At the GGA-PBEsol level, trigonal V3Si5C8 (P3m1) (remark: doubtful: the cells may be in different spin or electronic states, so their differences needn't come from the stated change) shows a magnetic moment per formula unit of 0.16 μB.

According to r2SCAN+D4, rhombohedral CuNbCl3F3 (R3) has a magnetic moment per formula unit of 0.00 μB.

According to GGA-PBEsol, CoPtNi2 (P4/mmm) has a magnetic moment per formula unit of 3.64 μB.

According to r²SCAN, monoclinic Ba2SmMgN3 (P21) (remark: 4f moments left out) has a magnetic moment per formula unit of 0.00 μB.